Computed values

When ZnGaAsS (R3m) (under biaxial strain of +1.5% in the (0001) plane) is calculated with DFT (PBEsol), the E_strain is 3.863 meV atom⁻¹ and the average in-plane stress (σ_xx + σ_yy)/2 (tensile > 0) is 2.264 GPa.

We ran PET-OMAD-S (machine-learned potential) on Sr3Ca3SnS8 (R-3m) (+3% uniaxial strain along [11-20]) and found that its E_strain is 4.603 meV atom⁻¹ and its uniaxial stress σ (positive in tension) is 1.940 GPa.

When tetradymite-type Sb2SeTe2 (R-3m) (under biaxial strain of -1% in the (11-20) plane) is calculated with SCAN+rVV10, the E_strain is 1.456 meV atom⁻¹ and the average in-plane stress (σ_xx + σ_yy)/2 (tensile > 0) is -0.733 GPa.

We ran PET-OMat-S (machine-learned potential) on Pb3Cd2S5 (I4/mmm) (under biaxial strain of +1.5% in the (100) plane) and found that its E_strain is 3.320 meV atom⁻¹ and its average in-plane stress (σ_xx + σ_yy)/2 (tensile > 0) is 1.421 GPa.

We ran DFT (r2SCAN) on alpha-PbO2-type germanium dioxide (under biaxial strain of +0.75% in the (001) plane) and found that its E_strain is 1.497 meV atom⁻¹ and its average in-plane stress (σ_xx + σ_yy)/2 (tensile > 0) is 3.454 GPa.

We ran SevenNet-0 (machine-learned potential) on corundum-type gallium oxide (-3.6% biaxial (10-10) strain at constant perpendicular cell length) and found that its E_strain is 40.48 meV atom⁻¹ and its average in-plane stress (σ_xx + σ_yy)/2 (tensile > 0) is -19.55 GPa.

When LiIn5S4Se4 (P-42m) (-1% uniaxial strain along [110]) is calculated with PET-OMAD-S (machine-learned potential), the E_strain is 0.444 meV atom⁻¹ and the uniaxial stress σ (positive in tension) is -0.564 GPa.

When cadmium sulfide (P42/mnm) (under uniaxial strain of -1.2% in the [110] direction) is calculated with PET-MAD-S 1.6 (machine-learned potential), the E_strain is 0.417 meV atom⁻¹ and the uniaxial stress σ (positive in tension) is -0.406 GPa.

We ran r²SCAN+SOC on Ti2Ru3Al (P4/mmm) (+1.2% biaxial strain in the (001) plane) and found that its E_strain is 5.755 meV atom⁻¹ and its average in-plane stress (σ_xx + σ_yy)/2 (tensile > 0) is 5.380 GPa.

When TiMoS4 (R3m) (uniaxial strain ∥ [1-100]: -2.4%, transverse dimensions constant) is calculated with GFN1-xTB (tight binding) (remark: doubtful: it relaxed to a cell whose proportions differ from the given one's by over 8%), the E_strain is 4.586 meV atom⁻¹ and the uniaxial stress σ (positive in tension) is -3.666 GPa.

When V3Cr5 (P4/mmm) (under biaxial strain of -1% in the (110) plane) is calculated with DFT (r2SCAN) (remark: doubtful), the E_strain is 2.961 meV atom⁻¹.

We ran PET-MAD-S 1.6 (machine-learned potential) on SnGe5N8 (F-43m) (+1.6% biaxial (001) strain at constant perpendicular cell length) and found that its E_strain is 7.834 meV atom⁻¹ and its average in-plane stress (σ_xx + σ_yy)/2 (tensile > 0) is 7.247 GPa.

We ran DFT (r2SCAN) on MgCd3SeTe3 (P3m1) (under uniaxial strain of -1.5% in the [11-20] direction) and found that its E_strain is 0.925 meV atom⁻¹ and its uniaxial stress σ (positive in tension) is -0.599 GPa.

When Rh8Ge (I4/mmm) (under biaxial strain of +1.5% in the (110) plane) is calculated with DFT (r2SCAN) (remark: doubtful), the E_strain is 3.841 meV atom⁻¹.

When BaSrCdAs2 (Cmc21) (under biaxial strain of -2% in the (001) plane) is calculated with DFT (PBEsol), the E_strain is 6.736 meV atom⁻¹ and the average in-plane stress (σ_xx + σ_yy)/2 (tensile > 0) is -1.866 GPa.

When PtPd3Mn4 (I4/mmm) (under uniaxial strain of -3.6% in the [100] direction) is calculated with DFT (r2SCAN) (remark: doubtful), the E_strain is 8.427 meV atom⁻¹.

We ran DFT (PBEsol) on AuRhGeS4 (Imma) (under biaxial strain of -2.25% in the (100) plane) (remark: doubtful: two programs disagree under PBEsol) and found that its E_strain is 10.32 meV atom⁻¹.

We ran PET-MAD-S 1.6 (machine-learned potential) on hexagonal chromium disilicide (under uniaxial strain of +2% in the [11-20] direction) and found that its E_strain is 5.071 meV atom⁻¹ and its uniaxial stress σ (positive in tension) is 6.882 GPa.

We ran rev-vdW-DF2 on GaBNAs (P-6m2) (+1% biaxial (0001) strain at constant perpendicular cell length) and found that its E_strain is 4.472 meV atom⁻¹ and its average in-plane stress (σ_xx + σ_yy)/2 (tensile > 0) is 4.704 GPa.

When Ba2PbF6 (Immm) (under biaxial strain of -0.8% in the (010) plane) is calculated with optB88-vdW, the E_strain is 0.784 meV atom⁻¹ and the average in-plane stress (σ_xx + σ_yy)/2 (tensile > 0) is -0.834 GPa.

We ran DFT (PBEsol) on barium zirconate (I4/mcm) (shear strain of +3% between the [110] and [001] directions) and found that its E_strain is 3.157 meV atom⁻¹ and its shearing stress is 2.408 GPa.

We ran SevenNet-0 (machine-learned potential) on MgMnRu2 (R-3m) (under biaxial strain of +1.5% in the (0001) plane) and found that its E_strain is 2.608 meV atom⁻¹ and its average in-plane stress (σ_xx + σ_yy)/2 (tensile > 0) is 2.225 GPa.

We ran DFT (PBEsol) on wurtzite silicon carbide (under uniaxial strain of -1.6% in the [1-100] direction) and found that its E_strain is 4.101 meV atom⁻¹ and its uniaxial stress σ (positive in tension) is -7.736 GPa.

When zinc-blende SiGe (F-43m) (+2.25% uniaxial strain along [110], other dimensions held) is calculated with DFT (r2SCAN), the E_strain is 5.554 meV atom⁻¹ and the uniaxial stress σ (positive in tension) is 3.767 GPa.

We ran DFT (PBEsol) on Ba3Ti2O7 (Fmm2) (uniaxial strain ∥ [010]: -2.25%, transverse dimensions constant) and found that its E_strain is 5.115 meV atom⁻¹ and its uniaxial stress σ (positive in tension) is -5.465 GPa.

We ran DFT (r2SCAN) on Cu2ZnSnSSe3 (P1) (-1.5% uniaxial strain along [001]) and found that its E_strain is 1.221 meV atom⁻¹ and its uniaxial stress σ (positive in tension) is -1.139 GPa.

When Ruddlesden-Popper Sr3Fe2O6 (I4/mmm) (shear strain of +3% between the [001] and [110] directions) is calculated with rigid-ion Morse (force field) (remark: not the ground state), the E_strain is 1.677 meV atom⁻¹ and the shearing stress is 1.294 GPa.

We ran PET-OMat-S (machine-learned potential) on Lu2RuNi3 (R-3m) (under biaxial strain of -3.6% in the (10-10) plane) and found that its E_strain is 30.50 meV atom⁻¹ and its average in-plane stress (σ_xx + σ_yy)/2 (tensile > 0) is -9.308 GPa.

We ran PET-MAD-S 1.6 (machine-learned potential) on Ca2TiRh3 (R-3m) (under biaxial strain of +3.6% in the (11-20) plane) and found that its E_strain is 28.48 meV atom⁻¹ and its average in-plane stress (σ_xx + σ_yy)/2 (tensile > 0) is 6.650 GPa.

We ran AM05 on Pb4SSe2Te (P4/mmm) (under biaxial strain of -1% in the (001) plane) and found that its E_strain is 2.609 meV atom⁻¹ and its average in-plane stress (σ_xx + σ_yy)/2 (tensile > 0) is -1.391 GPa.

We ran SOGGA on CdZn4Se4Te (R3m) (+1.6% biaxial (11-20) strain at constant perpendicular cell length) and found that its E_strain is 4.645 meV atom⁻¹ and its average in-plane stress (σ_xx + σ_yy)/2 (tensile > 0) is 2.063 GPa.

We ran DFT (PBEsol) on LaPtPdIn2 (P4/nmm) (shear strain of +2.25% between the [110] and [001] directions) and found that its E_strain is 1.042 meV atom⁻¹.